DFT results

## CeThN2Te (No. 65)
DFT (r2SCAN) results
average volume per atom: 21.4 Å³ per atom

## La6MgGe (No. 225)
DFT (PBEsol) results
average volume per atom: 29.5 Å³ per atom

## BaCrHO2 (No. 123)
DFT (r2SCAN) results
average volume per atom: 12.1 Å³ per atom

## Fe2O2(CO3) (No. 38)
DFT (PBE) results
average volume per atom: 15.4 Å³ per atom